Simulation summary

Nb2MoRh (P4/mmm) by r²SCAN → volume-specific absorption cross-section σ_abs/V of a small sphere in H₂O (400–700 nm) 9.9 μm²/μm³, volume-specific absorption cross-section σ_abs/V of a small sphere in H₂O (700–1350 nm) 2.8 μm²/μm³